First-principles data

Q: What does PBEsol+DMFT give for NiRu3Co4Si3Ge (space group Pm)?
A: The electronic specific heat coefficient Cel/T is 28.09 mJ/(mol K²).